B5Mn4Mo (space group P-1, #2) / DFT-r2SCAN / ΔEf: -0.43 eV/atom
CeFeSi3 (space group I4mm, #107) / DFT-r2SCAN / ΔEf: -0.52 eV/atom